DFT results

Formula; Symmetry; System; expt.; Theory; Remark; Result
orthorhombic Fe1 Ni5 Pd12; Cmmm, No. 65; -; -; DFT (r2SCAN); -; magnetic moment 0.7 μB/atom
MgZrMn2Ge2; P4mm; -; -; r2SCAN with spin–orbit coupling; -; orbital moments (spins along c, Zr) 0.001 μB
Na3La2PaSe6; C2/m; -; -; hybrid DFT (HSE06); -; theoretical band gap 0.0 eV
NaP15; P-1; electrons; -; HSE06 with spin–orbit coupling; -; "Seebeck coefficient at 900 K (doping 1e+18 per cm³) -701 μV/K; Seebeck coefficient at 900 K (doping 1e+19 per cm³) -503 μV/K; Seebeck coefficient at 900 K (doping 1e+20 per cm³) -307 μV/K; Seebeck coefficient at 900 K (doping 1e+21 per cm³) -134 μV/K"
tetragonal Sb1 Y5 Zn2; I4/mcm, No. 140; -; -; DFT (r2SCAN); -; "unscreened plasma energy of free electrons 1.80 eV; least unscreened plasma energy over polarisations 1.74 eV; lowest plasmon 13.29 eV; plasmonic quality −ε1/ε2 at 633 nm 0.21; sunlight absorbed by an opaque piece 46 %; daylight through a 10 nm film 41 %"
Nb4Mo3Pt; Pmmm; +4.5% biaxial strain in the (001) plane; -; HSEsol; -; volume 17 Å³/atom
LuAg3Br6; C2/c; -; -; r2SCAN+rVV10; -; volume 28 Å³/atom
hexagonal O9 Sr4 Ta2; P63/m, No. 176; holes; -; HSE06 with spin–orbit coupling; The holes are so heavy that they may hop rather than move in bands, which the calculation assumes; "highest power factor over relaxation time (300 K) 9.9 ×10¹⁰ W/(m K² s); highest power factor over relaxation time (600 K) 9.4 ×10¹⁰ W/(m K² s); highest power factor over relaxation time (900 K) 9.0 ×10¹⁰ W/(m K² s)"
cubic Au1 Co4 Ta1; F-43m, No. 216; (001)-layered antiferromagnetic order; -; hybrid DFT (HSE06); doubtful; magnetic moment 0.0 μB/atom
KSbO3-type La3Ir3O11; -; -; -; DFT (r2SCAN); -; "reflectance (450 nm) 20 %; reflectance (550 nm) 18 %; reflectance (633 nm) 12 %; reflectance (650 nm) 11 %"
RbV3O8; P21/m; -; -; hybrid DFT (HSE06); -; theoretical least direct gap 3.61 eV
triclinic C5H16CdCl2O9P2; P-1, No. 2; -; -; r2SCAN+rVV10; -; "electrons per atom (filled shells, P 3p) 1.3; band centre from the valence band top (filled shells, P 3p) -5.30 eV; electrons per atom (filled shells, O 2p) 5.0; band centre from the valence band top (filled shells, O 2p) -3.00 eV; electrons per atom (filled shells, Cl 3p) 5.1; band centre from the valence band top (filled shells, Cl 3p) -2.18 eV"
Li3SmBi2; P-3m1; -; -; r2SCAN with spin–orbit coupling; The undoped crystal's own electrons and holes change the coefficient by 10 μV/K or more up to 10²⁰ per cm³ at 300 K, up to 10²⁰ at 600 K and up to 10²⁰ at 900 K, and the second set's often at heavier doping and lower temperature too. Those values, of which some even have their sign reversed, hang on the overlap, and on giving electrons and holes the same relaxation time. r2SCAN can close a real gap. In the DFT code and without spin-orbit coupling, HSE06 gives these bands no gap; "undoped Seebeck coefficient (300 K) -14 μV/K; undoped Seebeck coefficient (600 K) -22 μV/K; undoped Seebeck coefficient (900 K) -23 μV/K"
Pb2Mn2O5; Pnma; -; -; r2SCAN+U; -; "mean Bader basin volume (Pb) 20.8 Å³; mean Bader basin volume (Mn) 8.3 Å³; mean Bader basin volume (O) 12.5 Å³"
Y6Ir2Te3Se; C2/m; -; -; r2SCAN+rVV10; -; "nearest neighbours (Y–Ir) 2.71 Å; nearest neighbours (Y–Se) 2.92 Å; nearest neighbours (Y–Te) 3.09 Å"
monoclinic B5 Ga3 N6 Sb2; Pm, No. 6; 7.5 GPa; -; DFT-LDA; -; density of states within about 0.4 eV of the Fermi level 0.134 states/eV per atom
tetragonal Be1 Cd1 P4 Si2; I-4, No. 82; -; -; DFT (r2SCAN); -; "strongest Raman line 315 cm-1; strongest Raman line percent of area 30; strongest Raman line efficiency 1300 ×10⁻⁹ per cm per sr; total Raman efficiency 4300 ×10⁻⁹ per cm per sr; mean electronic permittivity 9.38"
monoclinic Al2 Ti5; C2/m, No. 12; -; -; DFT (r2SCAN); -; bulk modulus 111 GPa
orthorhombic Cs2 Li1 Sb2 Ti1; Ibam, No. 72; -; -; r2SCAN+rVV10; -; distance to the next valence band of its spin 0.00 eV
hexagonal indium arsenide; P63mc, No. 186; in the unit cell of InSb; unstrained InAs (F-43m): band gap 0.35 eV (bulk); DFT (r2SCAN); -; theoretical band gap 0.0 eV
monoclinic cesium trifluoromethoxide; P21/c, No. 14; holes; -; HSE06 with spin–orbit coupling; The holes are so heavy that they may hop rather than move in bands, which the calculation assumes; "Seebeck coefficient at 900 K (doping 1e+18 per cm³) 898 μV/K; Seebeck coefficient at 900 K (doping 1e+19 per cm³) 700 μV/K; Seebeck coefficient at 900 K (doping 1e+20 per cm³) 502 μV/K; Seebeck coefficient at 900 K (doping 1e+21 per cm³) 303 μV/K"
rhombohedral silver aluminum selenide; R-3m, No. 166; -; -; DFT (r2SCAN); -; "electron density of states mass 0.20 m_e; effective density of conduction states at 300 K 2.3e+18 per cm³; distance to the next conduction band 2.98 eV; hole mass 0.56 m_e; hole density of states mass 2.4 m_e; effective density of valence states at 300 K 9.5e+19 per cm³"
trigonal Eu1 Mg2 Sb2; P-3m1, No. 164; neutral interstitial krypton, supercell of 30 atoms; -; DFT (PBEsol); -; "density of states within about 0.4 eV of the Fermi level 1.380 states/eV per atom; spin polarisation near the Fermi level 96.90 %; net spin moment of the cell 41.99 μB; largest spin moment on one atom 6.885 μB"
Mg2Pt6C; Fm-3m; -; -; PET-MAD-S 1.6 (machine-learned potential); -; lowest optical phonon at the zone centre (negative if imaginary) 71.08 cm⁻¹
tetragonal Ag1 In5 S4 Se4; P-42m, No. 111; holes; -; HSE06 with spin–orbit coupling; -; "Seebeck coefficient at 600 K (doping 1e+18 per cm³) 719 μV/K; Seebeck coefficient at 600 K (doping 1e+19 per cm³) 520 μV/K; Seebeck coefficient at 600 K (doping 1e+20 per cm³) 322 μV/K; Seebeck coefficient at 600 K (doping 1e+21 per cm³) 127 μV/K"
Rb6ZnTe4; P63mc; -; -; r2SCAN+rVV10; -; "mean Bader basin volume (Rb) 31.2 Å³; mean Bader basin volume (Zn) 17.3 Å³; mean Bader basin volume (Te) 59.3 Å³"
LT-zirconium molybdate; -; -; -; r2SCAN shifted to the HSE06 gap; -; "onset of direct absorption at 1 per μm 4.87 eV; theoretical onset above band gap 0.24 eV; onset of direct absorption at 10 per μm 5.08 eV; direct absorption at 589 nm 0.00 per μm; efficiency of an ideal solar cell 0.5 μm thick by direct absorption 0.0 %"
tetragonal Ag1 Ga1 Pd2 Sr1; I-4m2, No. 119; -; -; DFT (PBEsol); -; "lowest optical phonon at the zone centre (negative if imaginary) 52.43 cm⁻¹; resistivity from phonons at 300 K (in the basal plane) 20.50 μΩ cm; resistivity from phonons at 300 K (along c) 64.29 μΩ cm; electron-phonon coupling constant λ 0.371; electrons' mean free path at 300 K 7.434 nm"
trigonal Ba1 Be2 P2; P-3m1, No. 164; -; -; DFT (PBEsol); without LO-TO splitting; highest zone-center phonon 510 cm-1
cubic Ca1 K4 O12 U3; Im-3m, No. 229; holes; -; r2SCAN with spin–orbit coupling; -; "highest power factor over relaxation time (300 K) 11 ×10¹⁰ W/(m K² s); highest power factor over relaxation time (600 K) 24 ×10¹⁰ W/(m K² s); highest power factor over relaxation time (900 K) 28 ×10¹⁰ W/(m K² s)"
LaPdCuAl; R3m; -; -; DFT (r2SCAN); -; bulk modulus 81 GPa
Na3VOS3; Pnma; -; -; DFT (r2SCAN); -; "energy above hull 0.0 meV/atom; cohesive energy 4.02 eV/atom; density 2.29 g/cm³"